Computed values

Crystal & Symmetry & Case & Theory & Result \\
\hline
Ca2CdPBi & Cmc2_1 & [100] axis strained uniaxially by -2.25% & evGW@r2SCAN & theoretical band gap 0.99 eV \\
strontium nitride hydride & Fd-3m & - & r2SCANh & theoretical band gap 2.52 eV \\
europium iridium thallium hydride EuIrTlH6 & F-43m & - & r2SCAN meta-GGA & energy above hull 26 meV/atom; cohesive energy 3.21 eV/atom; density 7.92 g/cm³; formation energy with spin-orbit coupling -0.371 eV/atom \\
thallium hafnium telluride Tl2HfTe3 & P2_1/m & (10-1) slab & r2SCAN meta-GGA & surface energy 0.14 J/m² \\
hafnium iron silicide Hf4FeSi & P4/mcc & - & r2SCAN with spin–orbit coupling & magnetic anisotropy constant -5.93 MJ/m³; magnetic anisotropy energy -4.1 meV per magnetic atom; spin magnetisation 0.09 T \\
Mg4Zn4S7Se & P3m1 & - & DFT (PBEsol) & mean electron mass 0.19 electron masses \\
copper mercury aluminum selenide CuHgAlSe3 & C222_1 & - & HSE06 hybrid DFT & theoretical band gap 1.23 eV \\
Co5SiB2 & I4/mcm & - & r2SCAN meta-GGA & resistivity times mean free path along worst axis 16.8 ×10⁻¹⁶ Ω m²; spin polarisation of current 81 % \\